Q: What does r²SCAN+rVV10 give for UAt4 (space group No. 12)?
A: The number of electrons in occupied 6d states per U atom is 2.4, the uranium 6d band centre (filled states only, valence band top at zero) is -2.88 eV, the number of electrons in occupied 5f states per U atom is 2.9, the uranium 5f band centre (filled states only, valence band top at zero) is -0.53 eV, the number of electrons in occupied 6p states per At atom is 5.1 and the astatine 6p band centre (filled states only, valence band top at zero) is -1.74 eV.

Q: What does MACE-MPA-0 (machine-learned potential) give for a neutral Bi monovacancy in BiPtCa4O (space group No. 107) (35-atom cell, from the pure elements)?
A: The formation energy E_f is 2.53 eV.